PtCu5Zn6 (Cmmm, No. 65) / DFT (r2SCAN) / electrons per atom (filled shells, Pt 5d) 9.4 / band centre from the Fermi level (filled shells, Pt 5d) -3.64 eV / electrons per atom (filled shells, Cu 3d) 9.8 / band centre from the Fermi level (filled shells, Cu 3d) -3.35 eV / electrons per atom (filled shells, Zn 3d) 10 / band centre from the Fermi level (filled shells, Zn 3d) -7.72 eV
monoclinic ZrO2 (P21/c), +4.5% shear strain between [010] and [100] / G0W0+BSE / binding energy of the lowest direct exciton 0.481 eV / energy of the lowest bright exciton 4.876 eV / refractive index at 589 nm with excitons 2.292 [measured: unstrained ZrO2 (baddeleyite, P21/c): refractive index 2.2 (at 589 nm)]
TaSe5 (Cmcm, No. 63) / rev-vdW-DF2 / density 6.44 g/cm³ / energy above competing phases 63 meV/atom / states at Fermi level 0.32 per eV per atom
CaIrGe2 (Cmcm, No. 63), Mössbauer signal from 193Ir nuclei / DFT (r2SCAN) / isomer shift against Ir metal (Ir) 0.32 mm/s
ordered CdTe0.5Se0.5 (I-42d, No. 122), at 300 K / r2SCAN+rVV10 / median free path (heat carriers) 160 nm / median speed (heat carriers) 1.7 km/s / median lifetime (heat carriers) 100 ps
NiTi3Sn2(PO4)6 (R3, No. 146) / r2SCAN+U and HSE06 (remark: signs depend on the cell's orientation) / piezoelectric stress coefficient (e11) 0.00 C/m² / piezoelectric stress coefficient (e14) 0.00 C/m² / piezoelectric stress coefficient (e15) -0.24 C/m² / piezoelectric stress coefficient (e22) 0.03 C/m² / piezoelectric stress coefficient (e31) -0.41 C/m² / piezoelectric stress coefficient (e33) -0.71 C/m²
Ba2AgAu4Ge3 (P-4m2, No. 115) / DFT (r2SCAN) / wavelength (dip in reflectance) 720 nm / reflectance (dip in reflectance) 48 %
Ge/Si0.53125Ge0.34375Sn0.125 on Ge(001) / HSE06 with spin–orbit coupling / hole barrier from the first layer into the second 0.236 eV / calculated first layer's gap 0.716 eV
Ag3SbS4 (I-42m, No. 121), electron carriers / HSE06 with spin–orbit coupling / highest power factor over relaxation time (with a coefficient of at least 100 microvolt per K, 600 K) 4.4 ×10¹⁰ W/(m K² s) / highest power factor over relaxation time (with a coefficient of at least 100 microvolt per K, 900 K) 8.8 ×10¹⁰ W/(m K² s)
ordered CrTa0.5Nb0.5C2 (Imma, No. 74), Imma order with 62% unlike pairs / PET-OMat-S (machine-learned potential) (remark: not the ground state) / energy of formation -0.14 eV per atom
Sc4P3Te (P63/mmc, No. 194) / DFT (r2SCAN) / absorption of a small sphere in water (400 to 700 nm) 12 μm²/μm³ / absorption of a small sphere in water (700 to 1350 nm) 7.7 μm²/μm³
AgAu (Pmma, No. 51) / r2SCAN-L / energy of formation -0.07 eV per atom [measured: Ag0.5Au0.5 (alloy, Fm-3m): formation enthalpy -0.95 kcal/mol (solid solution)]
RbNaPH (P3m1) / MACE-MPA-0 (machine-learned potential) / lowest optical phonon at the zone centre (negative if imaginary) 80.47 cm⁻¹
LaAl3O6 (C2/c, No. 15), electron carriers / r2SCAN with spin–orbit coupling / Seebeck coefficient at 900 K (doping 1e+18 per cm³) -543 μV/K / Seebeck coefficient at 900 K (doping 1e+19 per cm³) -346 μV/K / Seebeck coefficient at 900 K (doping 1e+20 per cm³) -163 μV/K
ordered BeSnAs1.5P0.5 (C2, No. 5) / DFT (r2SCAN) (remark: signs depend on the cell's orientation) / piezoelectric strain coefficient (d14) 0.6 pC/N / piezoelectric strain coefficient (d16) -0.7 pC/N / piezoelectric strain coefficient (d21) -0.3 pC/N / piezoelectric strain coefficient (d22) 0.1 pC/N / piezoelectric strain coefficient (d23) 0.7 pC/N / piezoelectric strain coefficient (d25) 0.7 pC/N
CaB5O8(OH)·H2O (P21/c, No. 14) / r2SCAN+rVV10 / bulk modulus 53 GPa
Sr2CuO2Br (R-3m), Cu on Sr's site / r2SCAN with HSE06 band edges / transition level above valence band (0/-1) 1.81 eV / transition level below conduction band (0/-1) 2.37 eV
HfTaP (Pnma, No. 62) / DFT (r2SCAN) / electrons per atom (filled shells, Hf 5d) 3.2 / band centre from the Fermi level (filled shells, Hf 5d) -2.99 eV / electrons per atom (filled shells, Ta 5d) 4.2 / band centre from the Fermi level (filled shells, Ta 5d) -2.92 eV / electrons per atom (filled shells, P 3p) 3.6 / band centre from the Fermi level (filled shells, P 3p) -5.26 eV
La4O3N (Cmmm, No. 65) / DFT (r2SCAN) / unscreened plasma energy of free electrons 5.39 eV / least unscreened plasma energy over polarisations 5.18 eV / lowest plasmon 2.56 eV / width of clear window above plasmon 0.34 eV / plasmonic quality −ε1/ε2 at 633 nm 2.9 / sunlight absorbed by an opaque piece 28 %
AgIBr2 (C2/m) / DFT (PBEsol) / volume 29.9 Å³ per atom
1L MoS2/Pt(111) interface / r2SCAN+rVV10 / unrelaxed work of separation 1.10 J/m² / spacing 2.39 Å / work function of the contact 5.85 eV / change of vacuum level on adding the sheet -0.760 eV
TaNbVW (Pmmm, No. 47) / DFT (r2SCAN) / states at the Fermi level 0.74 per eV per atom
BiTaF8 (P21/m, No. 11) / r2SCAN and r2SCAN+rVV10 / static permittivity 12.4
MoSI (F-43m) / DFT (r2SCAN) / rms displacement along one axis at 298 K (Mo) 0.073 Å / rms displacement along one axis at 298 K (S) 0.086 Å / rms displacement along one axis at 298 K (I) 0.086 Å